When ordered YTe0.75S0.25 (R-3m, rhombohedral) is calculated with r²SCAN+rVV10, the interband ε2 at 0.5 eV is 52, the interband ε2 at 0.75 eV is 22, the interband ε2 at 1 eV is 38, the interband ε2 at 1.25 eV is 17, the interband ε2 at 1.5 eV is 8.3 and the interband ε2 at 2 eV is 3.2. When CeIr2Si2 (I4/mmm) is calculated with r2SCAN, the interband ε2 at 0.5 eV is 40, the interband ε2 at 0.75 eV is 43, the interband ε2 at 1 eV is 31, the interband ε2 at 1.25 eV is 25, the interband ε2 at 1.5 eV is 24 and the interband ε2 at 2 eV is 20. We ran r2SCAN on GaInPd2Sr (P4/nmm, tetragonal) and found that its interband ε2 at 0.5 eV is 87, its interband ε2 at 0.75 eV is 53, its interband ε2 at 1 eV is 31, its interband ε2 at 1.25 eV is 23, its interband ε2 at 1.5 eV is 19 and its interband ε2 at 2 eV is 8.9. We ran r2SCAN on W2Ti2C3 (C2/m, monoclinic) and found that its interband ε2 at 0.5 eV is 29, its interband ε2 at 0.75 eV is 24, its interband ε2 at 1 eV is 25, its interband ε2 at 1.25 eV is 27, its interband ε2 at 1.5 eV is 29 and its interband ε2 at 2 eV is 22. We ran r2SCAN on Al2Ag4Mg3 (C2/m, monoclinic) and found that its interband ε2 at 3 eV is 8.3 and its interband ε2 at 5 eV is 2.0. We ran r²SCAN+rVV10 on As4Te3 (R-3m, rhombohedral) and found that its interband ε2 at 0.5 eV is 52, its interband ε2 at 0.75 eV is 66, its interband ε2 at 1 eV is 75, its interband ε2 at 1.25 eV is 87, its interband ε2 at 1.5 eV is 77 and its interband ε2 at 2 eV is 57. We ran r2SCAN on Pd2La2Si (C2/c, monoclinic) and found that its interband ε2 at 0.5 eV is 44, its interband ε2 at 0.75 eV is 42, its interband ε2 at 1 eV is 43, its interband ε2 at 1.25 eV is 32, its interband ε2 at 1.5 eV is 28 and its interband ε2 at 2 eV is 20. We ran r²SCAN+rVV10 on CaAgSn2Te4 (P2/m) and found that its interband ε2 at 0.5 eV is 15, its interband ε2 at 0.75 eV is 14, its interband ε2 at 1 eV is 8.6, its interband ε2 at 1.25 eV is 6.9, its interband ε2 at 1.5 eV is 6.4 and its interband ε2 at 2 eV is 10. When Ir2Ta (C2/m, monoclinic) is calculated with r2SCAN, the interband ε2 at 3 eV is 28 and the interband ε2 at 5 eV is 16. When Ag2ZnGa2 (Cmc21) is calculated with r2SCAN, the interband ε2 at 3 eV is 11 and the interband ε2 at 5 eV is 3.3. We ran r2SCAN on SnInPt2Sr (P21/m, monoclinic) and found that its interband ε2 at 3 eV is 6.7 and its interband ε2 at 5 eV is 5.8. When Sn4InBa (Immm, orthorhombic) is calculated with r2SCAN, the interband ε2 at 0.5 eV is 90, the interband ε2 at 0.75 eV is 75, the interband ε2 at 1 eV is 47, the interband ε2 at 1.25 eV is 35, the interband ε2 at 1.5 eV is 30 and the interband ε2 at 2 eV is 23.